First-principles data

1. ZrPdZn2 in Pmmn: DFT-r2SCAN EFG Vzz (Zr) 4.31 ×10²¹ V/m², EFG asymmetry (Zr) 0.17, Zr quadrupolar coupling magnitude 18.4 MHz, highest Zr NQR frequency 5.47 MHz, EFG Vzz (Pd) -4.72 ×10²¹ V/m², EFG asymmetry (Pd) 0.68
2. LaGaC in C2/m: DFT-r2SCAN EFG Vzz (La) -9.91 ×10²¹ V/m², EFG asymmetry (La) 0.74, La quadrupolar coupling magnitude 49.4 MHz, highest La NQR frequency 9.96 MHz, EFG Vzz (Ga) 2.17 ×10²¹ V/m², EFG asymmetry (Ga) 0.06
3. Cs3La2CeTe6 in C2/m: r2SCAN+rVV10 EFG Vzz (La) 2.26 ×10²¹ V/m², EFG asymmetry (La) 0.01, La quadrupolar coupling magnitude 11.3 MHz, highest La NQR frequency 2.41 MHz
4. ScPdGa2 in Cmcm: DFT-r2SCAN EFG Vzz (Sc) 1.56 ×10²¹ V/m², EFG asymmetry (Sc) 0.92, Sc quadrupolar coupling magnitude 8.31 MHz, highest Sc NQR frequency 1.62 MHz, EFG Vzz (Pd) 4.17 ×10²¹ V/m², EFG asymmetry (Pd) 0.46
5. SrY2Pd3 in P4/mmm: DFT-r2SCAN EFG Vzz (Sr) -4.44 ×10²¹ V/m², EFG asymmetry (Sr) 0.00, Sr quadrupolar coupling magnitude 32.8 MHz, highest Sr NQR frequency 5.46 MHz, EFG Vzz (Y) 2.62 ×10²¹ V/m², EFG asymmetry (Y) 0.00
6. Cs2SrP2O6 in R-3m: DFT-r2SCAN EFG Vzz (Cs) 8.53 ×10²¹ V/m², EFG asymmetry (Cs) 0.00, Cs quadrupolar coupling magnitude 0.708 MHz, highest Cs NQR frequency 0.152 MHz, EFG Vzz (Sr) 3.83 ×10²¹ V/m², EFG asymmetry (Sr) 0.00
7. SrMgZn2Ga in Imm2: DFT-r2SCAN EFG Vzz (Sr) 3.31 ×10²¹ V/m², EFG asymmetry (Sr) 0.02, Sr quadrupolar coupling magnitude 24.4 MHz, highest Sr NQR frequency 4.07 MHz, EFG Vzz (Mg) 0.54 ×10²¹ V/m², EFG asymmetry (Mg) 0.28
8. AgBS2 in R3c: DFT-r2SCAN EFG Vzz (Ag) 14.9 ×10²¹ V/m², EFG asymmetry (Ag) 0.38, EFG Vzz (B) 2.44 ×10²¹ V/m², EFG asymmetry (B) 0.17, B quadrupolar coupling magnitude 2.39 MHz, highest B NQR frequency 1.20 MHz
9. Li6ZnO4 in P42/nmc: DFT-r2SCAN EFG Vzz (Zn) 3.17 ×10²¹ V/m², EFG asymmetry (Zn) 0.00, Zn quadrupolar coupling magnitude 9.34 MHz, highest Zn NQR frequency 2.80 MHz, EFG Vzz (O) 3.46 ×10²¹ V/m², EFG asymmetry (O) 0.15
10. BaSr3Cu in Pm-3m: DFT-r2SCAN EFG Vzz (Ba) 0.00 ×10²¹ V/m², EFG Vzz (Sr) -5.53 ×10²¹ V/m², EFG asymmetry (Sr) 0.00, Sr quadrupolar coupling magnitude 40.8 MHz, highest Sr NQR frequency 6.80 MHz, EFG Vzz (Cu) 0.00 ×10²¹ V/m²
11. TlMn3S5 in P-1: DFT-r2SCAN EFG Vzz (Tl) -3.89 ×10²¹ V/m², EFG asymmetry (Tl) 0.37
12. Mg4WRh5 in P4/mmm: DFT-r2SCAN EFG Vzz (W) 9.05 ×10²¹ V/m², EFG asymmetry (W) 0.00
13. NaTlBeF4 in P21/m: r2SCAN+rVV10 EFG Vzz (Na) -0.72 ×10²¹ V/m², EFG asymmetry (Na) 0.75, Na quadrupolar coupling magnitude 1.82 MHz, highest Na NQR frequency 0.992 MHz, EFG Vzz (Tl) 7.19 ×10²¹ V/m², EFG asymmetry (Tl) 0.82
14. Hf6RhTe2 in P-62m: DFT-r2SCAN EFG Vzz (Rh) 12.8 ×10²¹ V/m², EFG asymmetry (Rh) 0.00, EFG Vzz (Te) -9.08 ×10²¹ V/m², EFG asymmetry (Te) 0.00
15. GdNi2SiH in Cmcm: DFT-r2SCAN EFG Vzz (Gd) -12.1 ×10²¹ V/m², EFG asymmetry (Gd) 0.97, Gd quadrupolar coupling magnitude 373 MHz, highest Gd NQR frequency 214 MHz, EFG Vzz (Ni) -1.20 ×10²¹ V/m², EFG asymmetry (Ni) 0.55
16. Fe2Co2NiIrAl2 in P-4m2: DFT-r2SCAN EFG Vzz (Al) 1.01 ×10²¹ V/m², EFG asymmetry (Al) 0.74, Al quadrupolar coupling magnitude 3.58 MHz, highest Al NQR frequency 0.989 MHz